DFT results

At the vdW-DF3-opt2 level, 1T-ZrSe2 (P-3m1) shows a cell volume V (Z = 1) of 74.67 Å³.

At the HSE06 level, K₂CdGeO₄ (I4̄, no. 82) shows a cell volume V of 273.5 Å³ and a number of atoms in the cell of 16.

At the r²SCAN level, L12 LaPd3 (Pm-3m) shows a cell volume V (Z = 1) of 74.16 Å³.

At the r2SCAN+rVV10 level, Ba₃Ag₄S₅ (P1̄, no. 2) shows a cell volume V of 1231 Å³ and a number of atoms in the cell of 48.

According to PET-OMat-S (machine-learned potential), SrCuAl₂Si (C2, no. 5) has a cell volume V of 195.6 Å³, a number of formula units Z of 2 and a volume per atom of 19.56 Å³.

According to PET-MAD-S 1.6 (machine-learned potential), In₂CS (P3m1, no. 156) has a cell volume V of 83.63 Å³ and a number of formula units Z of 1.

According to HSE06, AuZn₄ (I4/mmm, no. 139) has a cell volume V (Z = 2) of 155.6 Å³.

According to PBE, MgCu₂Si (P6₃/mmc, no. 194) has a cell volume V (Z = 2) of 115.9 Å³.

According to SevenNet-l3i5 (machine-learned potential), Mg₄SnGeSi₂O₁₂ (P1, no. 1) has a cell volume V of 246.9 Å³ and a number of atoms in the cell of 20.

According to EAM (force field), Ni₄Al (Imma, no. 74) has a cell volume V of 217.9 Å³, a number of atoms in the cell of 20 and a volume per atom of 10.90 Å³.

At the r²SCAN level, Co₂FePtNi₂ (P4mm, no. 99) shows a cell volume V of 71.20 Å³ and a number of formula units Z of 1.

At the rigid-ion Morse (force field) level, BaCa₂Ti₃O₉ (Cmmm, no. 65) shows a cell volume V (30 atoms) of 356.2 Å³.

According to r2SCAN+rVV10, RbPa₂Br₈ (P1̄, no. 2) has a cell volume V of 388.7 Å³ and a number of atoms in the cell of 11.

According to PBEsol, Ru₃Al₅ (Cmm2, no. 35) (remark: doubtful: it relaxed to a cell whose proportions differ from the given one's by over 8%) has a cell volume V of 221.9 Å³ and a number of atoms in the cell of 16.

According to Stillinger-Weber (force field), Zn2SSe (P-4m2) has a cell volume V of 85.91 Å³, a number of formula units Z of 1 and a volume per atom of 21.48 Å³.

At the TM level, HfNbGaC (P6̄m2, no. 187) shows a cell volume V of 119.7 Å³ and a number of formula units Z of 2.

At the PBEsol level, InGa3P3Bi (R3m) shows a cell volume V (hexagonal axes) of 568.8 Å³, a number of atoms in the cell of 24 and a volume per atom of 23.70 Å³.

According to PBEsol, gamma-TiAl (P4/mmm, no. 123) has a cell volume V of 31.56 Å³, a number of formula units Z of 1 and a volume per atom of 15.78 Å³.

According to PBEsol, Ti4TaMo3C6 (P1) has a cell volume V of 159.3 Å³, a number of formula units Z of 1 and a volume per atom of 11.38 Å³.

According to r²SCAN, Fe₃Al₂Ge (P6₃/mmc, no. 194) has a cell volume V (Z = 2) of 157.0 Å³.

At the r²SCAN level, TiV₂W₃N₆ (Imm2, no. 44) shows a cell volume V of 229.4 Å³, a number of formula units Z of 2 and a volume per atom of 9.560 Å³.

At the PET-MAD-S 1.6 (machine-learned potential) level, Li2HgSiSe3Te (Cm) shows a cell volume V (16 atoms) of 409.3 Å³.

At the rigid-ion Morse (force field) level, CaMgO₂ (R3̄m, no. 166) shows a cell volume V (hexagonal axes, Z = 3) of 138.5 Å³.

According to PET-MAD-S 1.6 (machine-learned potential), ScAgCr₂O₈ (I4̄m2, no. 119) has a cell volume V (Z = 2) of 297.0 Å³.

According to HSE06+D3, CdAs₂ (I4₁22, no. 98) has a cell volume V of 286.6 Å³, a number of formula units Z of 4 and a volume per atom of 23.88 Å³.

At the optPBE-vdW level, Al₄AsBi₃ (R3m, no. 160) shows a cell volume V (hexagonal axes) of 741.4 Å³, a number of formula units Z of 3 and a volume per atom of 30.89 Å³.

At the HSE06 level, Mg₂Hg₂TeSe₃ (Fmm2, no. 42) shows a cell volume V (32 atoms) of 941.2 Å³.

According to PBE, Mg₄CdO₅ (R3̄m, no. 166) has a cell volume V (hexagonal axes) of 312.0 Å³, a number of formula units Z of 3 and a volume per atom of 10.40 Å³.

According to Stillinger-Weber (force field), CdZnSSe (R3m, no. 160) has a cell volume V (hexagonal axes) of 285.9 Å³, a number of formula units Z of 3 and a volume per atom of 23.82 Å³.

At the r²SCAN level, Ca4Ga3Al3O13 (P-43n) shows a cell volume V (46 atoms) of 702.9 Å³.

According to r2SCAN+rVV10, ZrS2 (R-3m) has a cell volume V (hexagonal axes, 9 atoms) of 225.4 Å³.

At the MACE-MPA-0+D3(BJ) (machine-learned potential) level, Rb3ClBr2 (P-3m1) shows a cell volume V (6 atoms) of 230.4 Å³.